DFT results

[DFT (PBEsol)] magnesium tin telluride Mg2SnTe4 (I-42m, tetragonal): unit cell volume = 490.8 Å³, number of atoms in the cell = 14
[PBEsol+D3] In5GaP5As (P3m1, trigonal): volume of the conventional unit cell (Z = 1) = 294.2 Å³, volume per atom = 24.52 Å³
[DFT (r2SCAN)] copper zirconium oxide CuZrO3 (Pnma, orthorhombic): unit cell volume = 208.8 Å³, number of formula units Z = 4
[DFT (PBEsol)] V2CSi (R-3m): unit-cell volume (hexagonal axes, Z = 3) = 135.1 Å³, volume per atom = 11.25 Å³
[PBE+D3(BJ)] Sb2S3 (C2/m, monoclinic): unit cell volume = 476.6 Å³, number of atoms in the cell = 20
[revPBE] LaAl (Cmcm): unit cell volume (16 atoms) = 433.8 Å³
[DFT (r2SCAN)] TiGeSi (C2/c): unit cell volume (12 atoms) = 179.2 Å³
[GFN1-xTB (tight binding)] Pb4SeTe3 (P-1, triclinic): cell volume V (8 atoms) = 231.4 Å³
[DFT (r2SCAN)] intermetallic Ta5Mn4Fe (P4/mmm, tetragonal): cell volume (10 atoms) = 141.4 Å³
[DFT (PBE)] hcp Co (P63/mmc): unit-cell volume (2 atoms) = 21.77 Å³
[r2SCAN+U] vanadium oxide V4O5 (C2/m, monoclinic): cell volume = 182.3 Å³, number of formula units Z = 2
[hybrid DFT (HSE06)] Ti5VCN5 (P3m1, trigonal): volume of the unit cell (Z = 1) = 111.1 Å³
[DFT (PBEsol)] V3WSi2C6 (P3m1): volume of the unit cell = 134.5 Å³, number of formula units Z = 1
[DFT (LDA)] Ta2MoVC4 (Pmm2): volume of the unit cell = 82.02 Å³, number of formula units Z = 1
[DFT (r2SCAN)] Ba6Si2O9S (Fm-3m): unit-cell volume = 1461 Å³, number of atoms in the cell = 72
[hybrid DFT (HSE06)] ZnZr4In5 (P4/mmm): volume of the conventional unit cell = 215.6 Å³, number of formula units Z = 1, volume per atom = 21.56 Å³